First-principles data

Within PBEsol, harmonic, K2Rb2CsBr5 (Immm) is found to have a lowest non-acoustic phonon frequency at Γ using the PBEsol functional (negative values denote imaginary modes) of 31 cm⁻¹, a GGA-PBEsol frequency of the top Gamma-point phonon excluding the LO shift of 127 cm⁻¹, a lowest phonon frequency at cell-doubling q-points (PBEsol, negative if imaginary) of 14 cm⁻¹, a largest imaginary phonon frequency from PBEsol (shown as negative, 0 if none) of 0 cm⁻¹, a maximum phonon frequency (PBEsol) of 147 cm⁻¹ and an average phonon wavenumber in GGA-PBEsol of 72 cm⁻¹.

Ti3CN2 (I4/mmm) (on the lattice of Zr3CN2) was studied in DFT (PBEsol), where its (ρλ)_c equals 24.96 10⁻¹⁶ Ω m².

B1 NaH was studied in GW (G0W0 from PBE), where its calculated minimum direct band gap equals 7.035 eV.

A thin (100)-oriented layer of VO2 (slab thickness of about 11 Å) was studied in DFT (PBEsol), where its a equals 2.806 Å, its lattice parameter b equals 4.540 Å, its mean nearest-neighbour distance equals 1.842 Å and its height difference Δz between the highest and lowest atoms equals 11.02 Å.

ordered W0.5Mo0.5 (P2_1/m) was studied in DFT (PBEsol) (remark: doubtful), where its directionally averaged resistivity–mean free path product equals 6.897 10⁻¹⁶ Ω m².

Within r2SCAN meta-GGA, ordered Ta0.5Nb0.5S2 (P-3m1) is found to have a formation energy from the elements of -1.17 eV atom⁻¹.

Within r2SCAN+U, Cs2PaUO6 (Fm-3m) is found to have a formation energy from the elements of -3.23 eV atom⁻¹.

GaNaBr3 (R-3) was studied in r2SCAN meta-GGA, where its formation energy with respect to competing phases equals 31 meV/atom.